First-principles data

## WSe3 [Pm-3m]
GGA-PBEsol results
unit cell volume (4 atoms): 116.8 Å³

## Sr2NiIrO6 [No. 14]
r²SCAN results
unit cell volume (20 atoms): 241.6 Å³

## LiTa3H8 [Pm-3m]
r²SCAN results
unit cell volume (Z = 1): 89.16 Å³
volume per atom: 7.430 Å³

## Rh2TaGa [I4/mmm]
r²SCAN results
unit cell volume (8 atoms): 117.3 Å³
volume per atom: 14.66 Å³

## Fe3Al2B2 [No. 65]
GGA-PBEsol results
unit cell volume: 134.1 Å³
number of formula units Z: 2
volume per atom: 9.582 Å³

## Tl2ZrBr6 [No. 148]
optB88-vdW results
unit cell volume (hexagonal axes): 873.4 Å³
number of formula units Z: 3
volume per atom: 32.35 Å³

## InAlTe2 [No. 160]
GGA-PBEsol results
unit cell volume (hexagonal axes): 327.1 Å³
number of formula units Z: 3
volume per atom: 27.26 Å³

## NaHfTaWO8 [No. 82]
r²SCAN results
unit cell volume (24 atoms): 274.8 Å³

## Laves phase KBi2
TPSS results
unit cell volume (Z = 8): 878.7 Å³
volume per atom: 36.61 Å³

## Mn3AlAs3 [No. 62]
r2SCAN+rVV10 results
unit cell volume: 511.6 Å³
number of atoms in the cell: 28

## K2PbI4 [C2/m]
PET-OMat-S (machine-learned potential) results
unit cell volume (Z = 2): 647.8 Å³

## Cu (copper) [No. 227]
EAM (force field) results
unit cell volume (24 atoms): 305.5 Å³

## NdCuP2 [No. 119]
PET-OMat-S (machine-learned potential) results
unit cell volume (Z = 2): 150.3 Å³

## Sr3Au8Sn3 [No. 58]
r²SCAN results
unit cell volume: 653.0 Å³
number of formula units Z: 2

## Li2As7Te12 [No. 8]
r²SCAN results
unit cell volume (Z = 2): 1194 Å³

## PtAu4Cu5 [No. 123]
r²SCAN results
unit cell volume (Z = 1): 142.9 Å³

## Hf3BN [No. 166]
r²SCAN results
unit cell volume (hexagonal axes): 429.9 Å³
number of atoms in the cell: 30

## Al7P2As2Sb3 [I-4m2]
GGA-PBEsol results
unit cell volume: 689.7 Å³
number of formula units Z: 2

## TaMoC [No. 14]
r²SCAN results
unit cell volume: 156.8 Å³
number of formula units Z: 4

## In2AlSb3 [P3m1]
PET-MAD-S 1.6 (machine-learned potential) results
unit cell volume: 198.4 Å³
number of atoms in the cell: 6

## TaW2MoS8 [No. 25]
PBE+D3(BJ) results
unit cell volume (Z = 1): 211.8 Å³

## K2NiF4-type rubidium tetrafluorozincate
r²SCAN results
unit cell volume: 233.5 Å³
number of atoms in the cell: 14
volume per atom: 16.68 Å³

## SrCaCoN2 [No. 12]
r²SCAN results
unit cell volume (Z = 4): 342.0 Å³

## alpha-cristobalite silicon(IV) oxide [No. 92]
non-SCC DFTB (tight binding) results
unit cell volume (Z = 4): 162.2 Å³